First-principles data

Mo2O5 (I-4, No. 82) was studied in r2SCAN+U, where its magnetization equals 0.049 T. Within r2SCAN+U, BaMnO3 (P63cm, No. 185) (at 600 kelvin) is found to have a cutoff frequency for 50% of the phonon heat transport of 237 cm^-1 and a cutoff frequency for 90% of the phonon heat transport of 439 cm^-1. SrNi2P4 (Fddd) was studied in r2SCAN meta-GGA, where its λ equals 0.31, its relative contribution of the three lowest phonon branches to λ equals 16 %, its T_c equals 0.00 K, its anisotropic superconducting transition temperature equals 0.00 K, its phonon-enhanced Sommerfeld coefficient equals 7.2 mJ/(K² mol of formula units) and its N(E_F) for both spins equals 0.34 per eV per atom. A Hf monovacancy in Hf3SnO8 (P2, No. 3) (at (0, 0, 0), Wyckoff 1a) was studied in r2SCAN with HSE06 band edges, where its spectral width of the emission at T = 300 K (e⁻ capture, initial q = -3) equals 0.76 eV. Hf2Pt3Au3 (R32) was studied in r2SCAN meta-GGA, where its L* value equals 76, its CIELAB a* equals 1, its yellowness (b*) equals 0.00 and its CIELAB chroma C* equals 1. β-MoTe2(001) on top of TiSi2(111) [Fddd] was studied in r2SCAN+rVV10, where its W_sep equals 0.411 J/m^2, its shortest interfacial contact distance equals 2.89 Å and its V_CPD equals 0.144 eV. Within r2SCAN with spin–orbit coupling, electrons in Na8SnSi6O18 (R-3m) is found to have a S (600 K, doping 1e+18 cm⁻³) of -494 μV K⁻¹, a S (600 K, doping 1e+19 cm⁻³) of -298 μV K⁻¹ and a S (600 K, doping 1e+20 cm⁻³) of -124 μV K⁻¹. Ag2MgAlTe4 (I-4, No. 82) was studied in r2SCAN+rVV10, where its average partial charge on silver by Bader partitioning equals 0.16 e, its average partial charge on magnesium by Bader partitioning equals 1.59 e, its average partial charge on aluminum by Bader partitioning equals 1.99 e and its average partial charge on tellurium by Bader partitioning equals -0.97 e. Sc5Sn (Cmmm) was studied in r2SCAN meta-GGA, where its mean atomic volume equals 24 Å3/atom. A (102) slab of LaPd2Sb2 (P4/nmm, No. 129) was studied in r2SCAN meta-GGA, where its vacuum work function equals 4.0 eV. Within GW (G0W0@r2SCAN), Cr2F5 (C2/c, No. 15) is found to have a calculated band gap of 3.2 eV. Ir(SH)Se (P3m1, No. 156) was studied in r2SCAN+rVV10, where its sulfur electric field gradient (V_zz) equals 9.75 ×10²¹ V/m², its EFG asymmetry parameter η at the S site equals 0.00, its S NQCC (absolute value) equals 16.4 MHz and its frequency of the uppermost S NQR line equals 8.18 MHz. Within r2SCAN meta-GGA, Sn2GeSi (Cm, No. 8) is found to have a magnetic moment per atom of 0.0 μB per atom. Within r2SCAN meta-GGA, TiPd6Cu2 (C2/m) is found to have a mean atomic volume of 14 Å3/atom. Within r2SCAN+U, Zn2Al3CrO8 (R-3m, No. 166) is found to have an rms vibrational amplitude of zinc in the c direction at 298 K of 0.065 Å, a root mean square atomic displacement (Zn, ⊥ c, 298 K) of 0.065 Å, an rms vibrational amplitude of aluminum in the c direction at 298 K of 0.060 Å, a root mean square atomic displacement (Al, ⊥ c, 298 K) of 0.057 Å, an rms vibrational amplitude of chromium in the c direction at 298 K of 0.048 Å and a root mean square atomic displacement (Cr, ⊥ c, 298 K) of 0.055 Å. Within r2SCAN meta-GGA, Y4Ru2In5 (P2/m, No. 10) is found to have an elastic constant C46 of 7.0 GPa. Within r2SCAN+rVV10, Ba2SrCa3Te6 (C2/m, No. 12) is found to have a shortest Ca–Te distance of 3.19 Å, a shortest Sr–Te distance of 3.37 Å and a shortest Ba–Te distance of 3.41 Å. Within r2SCAN+rVV10, C13H12ClN3O4 (C2/c, No. 15) is found to have a calculated band gap of 1.9 eV. La3Ru2Ga2 (P21/m, No. 11) was studied in r2SCAN meta-GGA, where its La 5d projected DOS at the Fermi level (states/eV per La atom) equals 0.62, its La 4f projected DOS at the Fermi level (states/eV per La atom) equals 0.090, its Ru 4d projected DOS at the Fermi level (states/eV per Ru atom) equals 0.68, its Ga 4s projected DOS at the Fermi level (states/eV per Ga atom) equals 0.047 and its Ga 4p projected DOS at the Fermi level (states/eV per Ga atom) equals 0.62. A Ga-on-As antisite defect complexed with As-site O in zincblende GaAs was studied in r2SCAN meta-GGA, where its charge-state transition level (+/0) referenced to the VBM equals 0.09 eV and its charge-state transition level (0/−) referenced to the VBM equals 0.30 eV. MgNi4Si6 (I-42m) was studied in r2SCAN meta-GGA, where its real permittivity ε′ at 633 nm equals 2.1 and its imaginary permittivity ε″ at 633 nm equals 12. Within PBEsol+DMFT, SnMoSe4 (Cm) (at 8 GPa) is found to have a largest long-lived d-shell local moment in the paramagnetic state of 0.125 μB, a largest unscreened (instantaneous) d-shell local moment of 1.774 μB and a quasiparticle mass renormalisation of 1.064. Ir and W on each other's sites in B19 WIr (Pmma) (charge: 0) was studied in r2SCAN meta-GGA, where its close anti-site pair energy equals 1.35 eV. Within r2SCAN meta-GGA, YbCdTiSbO7 (Imma, No. 74) is found to have a depth of the other spin channel's band edge below the valence band maximum of 0.43 eV and an opposite-spin conduction band edge above the CBM of 2.14 eV. Within r2SCAN+U, RbPu(AsO4)2 (C2/m, No. 12) is found to have a Pu magnetic moment of 2.80 μB. Within r2SCAN meta-GGA, CsLiHfS3 (Cmcm, No. 63) is found to have an electron band mass of 0.58 m_0. Within HSE06 with spin–orbit coupling, electrons as charge carriers in Cs2NaBiCl6 (Fm-3m, No. 225) is found to have a largest ratio of power factor to scattering time at 300 K of 7.5 ×10¹⁰ W/(m K² s), a largest ratio of power factor to scattering time at 600 K of 13 ×10¹⁰ W/(m K² s) and a largest ratio of power factor to scattering time at 900 K of 13 ×10¹⁰ W/(m K² s). Sr2LaCu3O6 (Pmma, No. 51) was studied in HSE06 hybrid DFT, where its mean atomic volume equals 15 Å3/atom. Cd4BeSe5 (I-4, No. 82) was studied in r2SCAN meta-GGA, where its calculated band gap equals 1.5 eV. Within r2SCAN meta-GGA, Cs3Ga2F9 (P63/mmc, No. 194) (remark: without LO-TO splitting) is found to have a highest phonon wavenumber at q = 0 (without LO–TO splitting) of 577 cm^-1. A (001) slab of Cu2CdSiSeS3 (Cm, No. 8) (outermost layer half a plane of Cu, subsurface SeS, from the bulk band edges) was studied in r2SCAN meta-GGA, where its surface electron affinity equals 3.6 eV. Within SevenNet-0 (machine-learned potential), Ru2Te3 (R-3, No. 148) is found to have an enthalpy of formation of -0.2 eV atom⁻¹.